DFT results

Formula  Symmetry  Theory  Solar absorptance of a flat surface [%]  Light transmittance τv of a layer of thickness 200 nm under daylight illumination [%]  Negative of the ratio of the real to the imaginary part of the permittivity at 555 nm  Reflectance R at λ = 555 nm [%]
Mg2CoZn3  No. 166  r2SCAN  35  0.00  0.41  64